Computed values

Y2RuPdGa4 (space group Amm2); DFT (r2SCAN); unit cell volume (Z = 2): 292.2 Å³
Co3In2O8 (space group C2/m); r²SCAN+rVV10; unit cell volume: 267.7 Å³; number of atoms in the cell: 26
1T-HfTe2 (space group P-3m1, trigonal); rev-vdW-DF2; conventional cell volume (3 atoms): 89.70 Å³
Sc6SbAs5 (space group C2/m); DFT (r2SCAN); unit cell volume: 511.4 Å³; number of formula units Z: 2; volume per atom: 21.31 Å³
YBi3O6 (space group R-3, rhombohedral); DFT (r2SCAN); unit cell volume (hexagonal axes, 60 atoms): 1038 Å³; volume per atom: 17.30 Å³
Mg2HgZnS4 (space group P3m1, trigonal); DFT (LDA) (remark: doubtful: the cell isn't fully relaxed); volume of the unit cell: 176.0 Å³; number of atoms in the cell: 8; volume per atom: 22.00 Å³
CuF (space group Fm-3m); DFT (LDA); volume of the conventional unit cell: 85.47 Å³; number of atoms in the cell: 8
CaCu5 (space group P6/mmm, hexagonal); PBE+D3(BJ); cell volume: 86.18 Å³; number of atoms in the cell: 6